Calculated properties

[r2SCAN+rVV10] Bi2Ba (space group Cmcm): cell volume V (Z = 4) = 440.6 Å³
[r2SCAN+rVV10] AlSbI4Br2 (space group P-1): cell volume V (16 atoms) = 627.5 Å³
[GGA-PBE] ordered In0.8Al0.2Sb (space group I-4): cell volume V (20 atoms) = 702.4 Å³
[GGA-PBEsol] IrTi5 (space group Cmmm): cell volume V = 186.2 Å³, number of atoms in the cell = 12
[GGA-PBE] cubic TaN: cell volume V = 86.09 Å³, number of atoms in the cell = 8, volume per atom = 10.76 Å³
[r2SCAN meta-GGA] VNbTa4N6 (space group P-6): cell volume V = 133.2 Å³, number of atoms in the cell = 12
[r2SCAN meta-GGA] Ba2BiTaO6 (space group Amm2): cell volume V = 337.6 Å³, number of atoms in the cell = 20
[r2SCAN+rVV10] Sn17NiSe36 (space group P-3m1): cell volume V (Z = 1) = 1401 Å³